crystal, space group, method, imaginary dielectric function ε_2 (interband only) at 3 eV, imaginary dielectric function ε_2 (interband only) at 5 eV
Mg8Rh2Ir, C2/m, DFT (r2SCAN), 12, 4.8